NaY2Al3Hf2O12 [I41/acd]; r2SCAN+U, at the ground state's structure; estimated depth of Ce³⁺'s 5d level below the conduction band 0.87 eV
CdGaON [Pca21]; r²SCAN; strongest Raman line 570 cm-1; strongest Raman line percent of area 32; strongest Raman line efficiency 970 ×10⁻⁹ per cm per sr; total Raman efficiency 3000 ×10⁻⁹ per cm per sr; mean electronic permittivity 5.70
Ba8Sr7CaTi16O48 [I4mm]; r2SCANh; net moment 0.00 μB per atom
BeLiVO4 [I-4], +2.25% biaxial strain in the (100) plane; HSE06+BSE; binding energy of the lowest direct exciton 2.181 eV; energy of the lowest bright exciton 3.483 eV; refractive index at 589 nm with excitons 1.952
TiMnRh2 [P4/mmm]; r²SCAN (remark: not the ground state; doubtful: it relaxed to a cell whose proportions differ from the given one's by over 8%); energy of formation -0.74 eV per atom
MnScSn2Te5 [Cmc21]; r2SCAN+rVV10; energy of formation -0.59 eV per atom
SiS2-type beryllium chloride; r2SCAN-L; energy of formation -1.57 eV per atom [lab value: formation enthalpy -1.693 eV/atom (α', direct combustion of elements)]
Cu(001) bonded to GaN(11−20); r2SCAN+rVV10; spacing 1.90 Å
Ba2Ni2Cu [R-3m]; r2SCAN+rVV10; calculated band gap 0.00 eV
SrIrIn2Ga2 [Pmma]; r²SCAN; energy of formation -0.55 eV per atom
BaCuSbSe3 [P21/m]; r2SCAN+rVV10 shifted to the HSE06 gap; calculated onset above band gap 0.60 eV; onset of direct absorption at 10 per μm 2.54 eV; direct absorption at 589 nm 1.7 per μm; efficiency of an ideal solar cell 0.5 μm thick by direct absorption 19.8 %
Gd6CoTe2 [P-62m]; r2SCAN+rVV10; density 8.61 g/cm³
Sr2LaUO6 [P21/c]; r2SCAN+U; sizes of spin moments (with spin-orbit coupling, U) 0.84 μB; net spin moment (with spin-orbit coupling) 0.95 μB per formula unit
Cu2GaAlSe4 [I-4]; r²SCAN (remark: signs depend on the cell's orientation); second-harmonic coefficient (d14) -26.6 pm/V; second-harmonic coefficient (d31) -5.90 pm/V
Y3CoPd [P21/m]; r²SCAN (remark: metallic, and in good metals electrons carry most of the heat); bulk over shear modulus 2.98; longitudinal sound speed 3.76 km/s; transverse sound speed 1.81 km/s; mean sound speed 2.04 km/s; Debye temperature 210 K; minimum lattice thermal conductivity 0.49 W/(m K)
hafnon (hafnium silicate), (F_O–H_i) defect complex; HSE06 (remark: shallow levels aren't counted); highest stable charge 2 e
ZrAs [Fm-3m], (110) surface, ending in ZrAs over ZrAs; r²SCAN; surface energy 1.33 J/m²
Mg3WO6 [R-3]; r²SCAN; energy above hull 33 meV/atom; cohesive energy 5.76 eV/atom; density 5.38 g/cm³; formation energy with spin-orbit coupling -2.744 eV/atom
garnet-type La3Sc2Ga3O12; r²SCAN; shear modulus 74.7 GPa; Young's modulus 193 GPa; Poisson ratio 0.29; density 5.67 g/cm³; hydrostatic bulk modulus 152 GPa; universal anisotropy index 0.03
K2Cd2Te2Se [C2/m]; r2SCAN+rVV10; field gradient Vzz (K) 2.37 ×10²¹ V/m²; field gradient's asymmetry (K) 0.09; quadrupole coupling size (K) 3.45 MHz; highest NQR line (K) 1.73 MHz; field gradient Vzz (Cd) 3.14 ×10²¹ V/m²; field gradient's asymmetry (Cd) 0.99
CoIr3 [P4/mmm]; r²SCAN; shear modulus 195 GPa; Young's modulus 487 GPa; Poisson ratio 0.25; density 19.6 g/cm³; hydrostatic bulk modulus 320 GPa; universal anisotropy index 0.41
MgTlP [R-3m]; r2SCAN+rVV10; interband ε2 (0.5 eV) 0.00; interband ε2 (0.75 eV) 0.16; interband ε2 (1 eV) 0.14; interband ε2 (1.25 eV) 0.27; interband ε2 (1.5 eV) 0.82; interband ε2 (2 eV) 5.6
CdUF6 [Fm-3m]; r2SCAN+U; field gradient Vzz (Cd) -0.26 ×10²¹ V/m²; field gradient's asymmetry (Cd) 0.00; field gradient Vzz (F) 6.66 ×10²¹ V/m²; field gradient's asymmetry (F) 0.07
YMg4Ag2 [P42/mnm]; r²SCAN; wavelength (dip in reflectance) 720 nm; reflectance (dip in reflectance) 70 %
MgFeCrO4 [P4122], at 300 K; r2SCAN+U; frequency below which heat is carried (50%) 75 cm-1; frequency below which heat is carried (90%) 136 cm-1
Mn2CoGa3 [P4/mmm]; r²SCAN; net moment 0.00 μB per atom
SrPtSi3 [I4mm]; r²SCAN; nearest neighbours (Pt–Si) 2.43 Å; nearest neighbours (Sr–Si) 3.22 Å
CsLiMoF6 [C2]; r2SCAN+U; Curie temperature 0.43 K; mean field temperature 0.63 K; Curie Weiss temperature 0.63 K; magnon bandwidth 0.25 meV; spin wave stiffness 0.72 meV Å²; exchange stiffness 0.00 pJ/m
Ce2Te7O17Cl2 [P2/c]; r2SCAN + spin-orbit coupling; valence spin splitting 0.00 meV; valence spin splitting coefficient α 0.00 eV Å; conduction spin splitting 0.00 meV; conduction spin splitting coefficient α 0.00 eV Å
Ti2PdCu3Al2 [P-4m2]; r²SCAN; absorption of a small sphere in water (400 to 700 nm) 15 μm²/μm³; absorption of a small sphere in water (700 to 1350 nm) 6.5 μm²/μm³
CaIn2PbI6 [R3]; HSE06; bulk modulus 15 GPa
Au2AlSn [R-3m]; r²SCAN; resistivity times mean free path along worst axis 10.4 ×10⁻¹⁶ Ω m²